Calculated properties

## LaMgCu2Ge2 (P-3m1)
DFT (r2SCAN) results
mean Bader charge (La): 1.48 e
mean Bader charge (Mg): 1.61 e
mean Bader charge (Cu): -0.50 e
mean Bader charge (Ge): -1.05 e